First-principles data

When Sr2Y2Cu2O7 in #46 is calculated with r²SCAN, the electron effective mass m_e* along the c direction is 0.71 mₑ and the m_e* along b is 0.71 mₑ.
We ran r2SCAN+rVV10 on C13H13Br3O3 in #2 and found that its m_e* at 3° from b is 3.1 mₑ and its electron effective mass along a direction 17° from the reciprocal axis c* is 33 mₑ.
When NH4BAsO4F in #9 is calculated with r2SCAN+rVV10, the m_e* along b is 0.60 mₑ, the electron effective mass at 9° from [10−1] is 0.67 mₑ and the effective mass of conduction electrons along a direction inclined 28° to the reciprocal lattice vector a* is 0.69 mₑ.
When SrSm2Al2O7 in I4/mmm is calculated with r²SCAN, the m_n* parallel to the (001) plane is 0.56 mₑ and the electron effective mass m_e* along the c direction is 0.74 mₑ.
When RbNaV2O6 in #15 is calculated with r²SCAN, the electron effective mass along a direction 3° from the reciprocal axis c* is 6.6 mₑ, the m_e* along b is 10 mₑ and the electron effective mass along a direction 3° from [100] is 28 mₑ.
We ran r2SCAN+U+rVV10 on Sr3VBr8 in #21 and found that its electron effective mass m_e* along the c direction is 2.0 mₑ, its electron m* (∥ a) is 2.6 mₑ and its m_e* along b is 48 mₑ.
We ran r2SCAN+rVV10 on CsTaSBr4 in #5 and found that its m_e* at 7° from c is 0.77 mₑ, its effective mass of conduction electrons along a direction inclined 7° to the reciprocal lattice vector a* is 2.8 mₑ and its m_e* along b is 4.8 mₑ.
When Ba2SnTe2Se2 in #11 is calculated with r2SCAN+rVV10, the m_e* at 2° from c is 0.19 mₑ, the m_e* along b is 1.3 mₑ and the effective mass of conduction electrons along a direction inclined 2° to the reciprocal lattice vector a* is 1.4 mₑ.
When MgCdO2 in Pmmn is calculated with r²SCAN, the electron effective mass m_e* along the c direction is 0.24 mₑ, the m_e* along b is 0.27 mₑ and the electron m* (∥ a) is 0.30 mₑ.
We ran r2SCAN+rVV10 on C10H9NO6 in #2 and found that its electron effective mass along a direction 2° from [100] is 8.0 mₑ and its electron effective mass at 8° from [011] is 38 mₑ.
When MnPdO6 in #1 is calculated with r2SCAN+rVV10, the m_e* at 11° from c is 4.4 mₑ and the electron m* (∥ a) is 8.1 mₑ.
We ran r2SCAN+U on LaNi2O4 in #15 and found that its effective mass of conduction electrons along a direction inclined 5° to the reciprocal lattice vector a* is 0.56 mₑ, its m_e* along b is 0.70 mₑ and its m_e* at 5° from c is 3.8 mₑ.
We ran r2SCAN+U on Ba3Fe2TiO9 in #164 and found that its m_n* parallel to the (001) plane is 4.2 mₑ and its electron effective mass m_e* along the c direction is 20 mₑ.
We ran r²SCAN on UP2O8Cl in #12 and found that its electron m* (∥ a) is 2.4 mₑ and its m_e* along b is 6.1 mₑ.
We ran r2SCAN+rVV10 on Mn4In4Se5S5 in Cm and found that its electron effective mass m_e* along the c direction is 0.18 mₑ, its m_e* along b is 0.18 mₑ and its m_e* (⊥ bc) is 0.24 mₑ.
We ran r2SCAN+rVV10 on NaBi2Cl7 in P-1 and found that its electron effective mass at 10° from [10−1] is 0.74 mₑ, its m_e* at 11° from the (010) plane normal is 1.3 mₑ and its electron effective mass at 20° from [101] is 2.2 mₑ.